Task: estimate the DFT (r2SCAN) result for monoclinic Cs3K2CuSb2 [C2/m, monoclinic].
Answer: unit cell volume (Z = 2) 644.9 Å³ and volume per atom 40.30 Å³

Task: estimate the SevenNet-l3i5 (machine-learned potential) result for monoclinic Ga3AlP3As [Cm, monoclinic].
Answer: volume of the conventional unit cell 342.8 Å³, number of formula units Z 2 and volume per atom 21.42 Å³